Task: estimate the r2SCAN+rVV10 result for GdHCl2 in P63/mmc.
Answer: m*_DOS (electrons) 24 m₀, effective density of states in the conduction band at 300 K 3e+21 cm⁻³, spacing of the two lowest conduction bands in the spin channel of the CBM 0.00 eV, hole effective mass mh* 1.9 m₀, valence-band density-of-states effective mass 2.1 m₀ and valence band effective density of states Nv at 300 K 7.7e+19 cm⁻³

Q: What does r2SCAN+rVV10 give for Cs2NaScP2 in Ibam?
A: The m*_DOS (electrons) is 0.60 m₀, the effective density of states in the conduction band at 300 K is 1.2e+19 cm⁻³, the energy offset of the second conduction band from the first is 0.42 eV, the hole effective mass mh* is 1.3 m₀, the valence-band density-of-states effective mass is 2.5 m₀ and the valence band effective density of states Nv at 300 K is 9.8e+19 cm⁻³.

Task: estimate the r2SCAN+U result for Sr2CrSnO6 in C2/m.
Answer: m*_DOS (electrons) 1.8 m₀, effective density of states in the conduction band at 300 K 5.8e+19 cm⁻³, spacing of the two lowest conduction bands in the spin channel of the CBM 1.71 eV, absolute energy difference between the majority- and minority-spin conduction band edges 1.60 eV, hole effective mass mh* 2.9 m₀ and valence-band density-of-states effective mass 1.8 m₀

Q: What does r2SCAN+rVV10 give for NaCaTmBr6 in P-31c?
A: The m*_DOS (electrons) is 3.7 m₀, the effective density of states in the conduction band at 300 K is 1.8e+20 cm⁻³, the energy offset of the second conduction band from the first is 0.00 eV, the hole effective mass mh* is 1.9 m₀, the valence-band density-of-states effective mass is 2.9 m₀ and the valence band effective density of states Nv at 300 K is 1.2e+20 cm⁻³.

Task: estimate the r2SCAN+rVV10 result for C5H7ClN2NiO4 in Pna21.
Answer: m*_DOS (electrons) 4.2 m₀, effective density of states in the conduction band at 300 K 2.2e+20 cm⁻³, spacing of the two lowest conduction bands in the spin channel of the CBM 0.00 eV, absolute energy difference between the majority- and minority-spin conduction band edges 0.03 eV, hole effective mass mh* 9.7 m₀ and valence-band density-of-states effective mass 5.5 m₀

Task: estimate the r²SCAN result for Li4Sr3As2P2 in Immm.
Answer: m*_DOS (electrons) 1.3 m₀, effective density of states in the conduction band at 300 K 3.9e+19 cm⁻³, energy offset of the second conduction band from the first 1.11 eV, hole effective mass mh* 0.38 m₀, valence-band density-of-states effective mass 0.49 m₀ and valence band effective density of states Nv at 300 K 8.7e+18 cm⁻³

Q: What does r2SCAN+rVV10 give for RbBiCu2Cl6 in R-3?
A: The m*_DOS (electrons) is 1.0 m₀, the effective density of states in the conduction band at 300 K is 2.6e+19 cm⁻³, the energy offset of the second conduction band from the first is 0.53 eV, the hole effective mass mh* is 21 m₀, the valence-band density-of-states effective mass is 29 m₀ and the valence band effective density of states Nv at 300 K is 4e+21 cm⁻³.

Task: estimate the r²SCAN result for Cs2K3OsO6 in C2/m.
Answer: m*_DOS (electrons) 7.3 m₀, effective density of states in the conduction band at 300 K 5e+20 cm⁻³, spacing of the two lowest conduction bands in the spin channel of the CBM 0.00 eV, hole effective mass mh* 14 m₀, valence-band density-of-states effective mass 16 m₀ and valence band effective density of states Nv at 300 K 1.6e+21 cm⁻³